cubic GaIn3Sb4 in P-43m, cubic | MACE-MPA-0+D3(BJ) (machine-learned potential) | conventional cell volume 265.1 Å³ | number of formula units Z 1
MgZnO2 in P3m1 | PBE+D3 | volume of the unit cell 48.70 Å³ | number of formula units Z 1
rhombohedral Fe9Lu2Tm in R-3m, rhombohedral | r²SCAN | unit cell volume (hexagonal axes, Z = 3) 543.2 Å³
Cd4ZnSe3STe in C2 | PBEsol | unit cell volume (20 atoms) 546.7 Å³ | volume per atom 27.33 Å³
rhombohedral Ba4O12PbPoZr2 in R3, rhombohedral | r²SCANh | unit cell volume (hexagonal axes, 60 atoms) 927.0 Å³ | volume per atom 15.45 Å³
bcc Ti | PBE | conventional cell volume 34.51 Å³ | number of atoms in the cell 2
Y3Al2Sn2 in Immm | r²SCAN+rVV10 | cell volume V 352.1 Å³ | number of atoms in the cell 14 | volume per atom 25.15 Å³
orthorhombic Ge7Sn in Amm2, orthorhombic | PET-MAD-S 1.6 (machine-learned potential) | unit cell volume (16 atoms) 393.1 Å³
Co7W6 μ phase | r²SCAN | unit cell volume (hexagonal axes, 39 atoms) 499.2 Å³
rhombohedral HgMgSeTe in R3m, rhombohedral | PBE+D3(BJ) | cell volume V (hexagonal axes) 748.2 Å³ | number of atoms in the cell 24 | volume per atom 31.18 Å³
trigonal CdF6NaRb in P312, trigonal | LDA | volume of the unit cell (Z = 1) 154.9 Å³
trigonal AlClS in P3m1, trigonal | vdW-DF-C09 | unit cell volume (Z = 1) 68.88 Å³ | volume per atom 22.96 Å³